Calculated properties

r²SCAN+rVV10 run on Au4MoTe4 in #2 finished: atomic volume = 23.7 Å³/atom